First-principles data

monoclinic lithium metagermanate (Cc)
functional: TASK
mean electron mass: 0.64 m_e

monoclinic Rb2MgPu2Se6 (C2/m)
functional: r2SCAN+rVV10
mean electron mass: 14.00 m_e

monoclinic La2N2S (C2/c)
functional: r2SCAN meta-GGA
mean electron mass: 0.55 m_e

tetragonal Cs2CaMgBi2 (P-4m2)
functional: r2SCAN+rVV10
mean electron mass: 0.16 m_e

hexagonal CsBeAs (P-6m2)
functional: r2SCAN meta-GGA
remark: doubtful
mean electron mass: 0.35 m_e

trigonal SrFeIO6 (P312)
functional: r2SCAN meta-GGA
mean electron mass: 3.10 m_e

monoclinic Ag2Al2SeS3 (C2)
functional: r2SCAN meta-GGA
mean electron mass: 0.23 m_e

rhombohedral titanium nitride bromide (R-3m), +1.5% equibiaxial strain in (0001), other strain components zero
functional: r2SCAN+rVV10
mean electron mass: 1.33 m_e